{"formula": "Y2GeTe4", "sg": "C2/m", "case": "at 300 K", "xc": "r2SCAN+rVV10", "median free path (heat carriers) [nm]": 11, "median speed (heat carriers) [km/s]": 1.7, "median lifetime (heat carriers) [ps]": 5.8}
{"formula": "KAg2HfF8", "sg": "P-1", "xc": "r2SCAN", "nearest neighbours (Hf–F) [Å]": 2.00, "nearest neighbours (Ag–F) [Å]": 2.16, "nearest neighbours (K–F) [Å]": 2.61}
{"formula": "HgIn2Se3Te", "sg": "Cm", "xc": "HSE12", "longitudinal speed of sound in a polycrystal [km/s]": 3.004, "transverse speed of sound in a polycrystal [km/s]": 1.663, "elastic Debye temperature [K]": 175.4}
{"formula": "HfNiAl", "sg": "P-62m", "xc": "r2SCAN", "volume [Å³ per atom]": 15}
{"formula": "Ba2ZnP2", "sg": "Ibam", "xc": "r2SCAN+rVV10", "elastic constant (C44) [GPa]": 14.6, "elastic constant (C55) [GPa]": 21.8, "elastic constant (C66) [GPa]": 19.8}
{"formula": "Br2Mn2Se", "sg": "R-3m", "xc": "r2SCAN+rVV10", "hole mass (in the ab plane) [m_e]": 0.84, "hole mass (along c) [m_e]": 17}
{"formula": "ordered Ga0.75Al0.25P", "sg": "I-42m", "case": "point defect O_P", "xc": "r2SCAN with HSE06 band edges", "transition level above valence band (+1/0) [eV]": 1.38, "transition level below conduction band (+1/0) [eV]": 0.91, "transition level above valence band (0/-1) [eV]": 1.57, "transition level below conduction band (0/-1) [eV]": 0.71}
{"formula": "anti-K2NiF4-type Ba4OSb2", "case": "conduction-band electrons", "xc": "HSE06 + SOC", "Seebeck coefficient at 900 K (doping 1e+18 per cm³) [μV/K]": -476, "Seebeck coefficient at 900 K (doping 1e+19 per cm³) [μV/K]": -289, "Seebeck coefficient at 900 K (doping 1e+20 per cm³) [μV/K]": -125}
{"formula": "TaNb9", "sg": "P4/mmm", "xc": "PBEsol", "remark": "doubtful: the k-mesh, or the interpolation on it, may be too coarse", "density of states within about 0.2 eV of the Fermi level [states/eV per atom]": 1.529}
{"formula": "CKNS", "sg": "Pbcm", "case": "(010) slab, 16.4-Å-thick slab", "xc": "vdW-DF-C09", "surface electron affinity [eV]": 1.7}
{"formula": "intermetallic Ti3Mo", "sg": "Cmcm", "xc": "rev-vdW-DF2", "remark": "doubtful: it includes the strain energy of another functional's geometry", "energy of formation [eV per atom]": 0.0}
{"formula": "intermetallic ReCo3Ni2", "sg": "P-62m", "xc": "r2SCAN", "energy of formation [eV per atom]": 0.1}
{"formula": "SrGa2O4", "sg": "P21/c", "case": "Ga on Sr's site, site 4e at 0.22 0.61 0.23, in the growth that favours it most", "xc": "r2SCAN with HSE06 band edges", "formation energy with Fermi level in mid gap [eV]": 1.75}
{"formula": "Ca3CuIn3Sn2", "sg": "P-62m", "xc": "r2SCAN", "colour CIELAB (L*)": 82, "colour CIELAB (a*)": 2, "colour CIELAB (b*)": 5, "colour CIELAB (C*)": 5}
{"formula": "PtGa2Al6", "sg": "Immm", "xc": "r2SCAN", "bulk modulus [GPa]": 92}
{"formula": "ordered Cd0.5Zn0.5S", "sg": "Pmc2_1", "case": "p-type carriers", "xc": "r2SCAN + SOC", "Seebeck coefficient at 300 K (doping 1e+18 per cm³) [μV/K]": 506, "Seebeck coefficient at 300 K (doping 1e+19 per cm³) [μV/K]": 313, "Seebeck coefficient at 300 K (doping 1e+20 per cm³) [μV/K]": 157, "Seebeck coefficient at 300 K (doping 1e+21 per cm³) [μV/K]": 68}